Computed values

| crystal | symmetry | system | method | remark | result |
|---|---|---|---|---|---|
| Rb2SnS3 | C2/m, no. 12 | - | r²SCAN+rVV10 | - | conduction-band effective mass 0.51 m0 |
| P3_121 GeO2(10-11)/Ia-3 Ho2O3(100) interface | - | - | r²SCAN+rVV10 with HSE06 band edges | 4f levels left out | valence band offset (GeO2 relative to Ho2O3) -2.28 eV; conduction band offset (GeO2 relative to Ho2O3) -2.39 eV |
| Ni3Al9Si | P6_3/mmc, no. 194 | - | r2SCAN | - | theoretical electronic band gap 0.00 eV |
| In2TiO5 | Pnma, no. 62 | F substitutional on O (F(O)), 4c site (0.37, 0.25, 0.15), most favorable growth conditions for this defect | r²SCAN with HSE06 band edges | - | ΔHf (EF = E_VBM + Eg/2) -1.30 eV |